Calculated properties

Task: estimate the HSE12s result for rutile VO$_2$ (external pressure of 5 GPa) (remark: without LO-TO splitting).
Answer: highest zone-center phonon frequency 870 cm⁻¹
In experiments on VO2 (low-temperature phase, P21/c) at ambient pressure, the highest zone-centre phonon is 710 cm⁻¹ (infrared-active, E perpendicular to a_m, infrared spectroscopy).

Q: What does r2SCAN give for Ag2Zn (C2/c)?
A: The volume is 16.2 Å³ per atom.